* AuTi$_{4}$AsC$_{2}$ (No. 187): GGA-PBEsol unit cell volume (Z = 1) 105.8 Å³, volume per atom 13.23 Å³
* Ru$_{2}$Ta$_{3}$ (No. 166): r²SCAN unit cell volume (hexagonal axes) 252.2 Å³, number of atoms in the cell 15, volume per atom 16.81 Å³